formula; symmetry; method; result
AuHfIr₂; P4/mmm, no. 123; r2SCAN; DOS at the Fermi level (SOC included) 0.78 per eV per atom
Co₂ScSn; P6₃/mmc, no. 194; r2SCAN; DOS at the Fermi level (SOC included) 0.48 per eV per atom
BiCaZn; C2/m, no. 12; r2SCAN+rVV10; DOS at the Fermi level (SOC included) 0.05 per eV per atom
TiTaZn4; F-43m; r2SCAN; "DOS at the Fermi level (SOC included) 0.51 per eV per atom; E_coh (SOC) 3.18 eV atom⁻¹"